First-principles data

Crystal & Symmetry & Case & Theory & Result \\
\hline
AgCu3O2 & R-3m & interstitial Ag & r²SCAN with HSE06 band edges & unpaired electrons (charge +1) 0.00; unpaired electrons (charge 0) 1 \\
PtAgCu$_2$ & Fm-3m, cubic & - & MACE-MPA-0 (machine-learned potential) & lowest optical phonon at the zone centre (negative if imaginary) 115.5 cm⁻¹ \\
BaLaCuS$_3$ & Pnma, orthorhombic & - & r²SCAN+rVV10 shifted to the HSE06 gap & refractive index at 589 nm (along a) 2.46; refractive index at 589 nm (along b) 2.60; refractive index at 589 nm (along c) 2.62 \\
Pmmn Ag$_3$Sn(001) on top of Pm-3m HfRu(100) & - & - & r²SCAN+rVV10 & work of separation 2.94 J/m²; shortest distance across 2.57 Å; contact potential 0.43 eV \\
SrAg2Au4 & I4/mmm & - & DFT-HSE06 & calculated band gap 0.00 eV \\
Ba$_3$MnS$_5$ & I4/mcm, tetragonal & - & r²SCAN+rVV10 & elastic constant (C11) 69.4 GPa; elastic constant (C12) 26.9 GPa; elastic constant (C13) 33.7 GPa; elastic constant (C33) 74.5 GPa; elastic constant (C44) 28.7 GPa; elastic constant (C66) 28.3 GPa \\
Fe$_3$Pt(110) surface & Fm-3m, cubic & - & DFT-r2SCAN & surface energy 2.12 J/m2 \\
AlGeTe$_3$ & P-31m, trigonal & T/K = 600 & r²SCAN+rVV10 & median speed (heat carriers along the best direction) 1.8 km/s; median lifetime (heat carriers along the best direction) 8.6 ps \\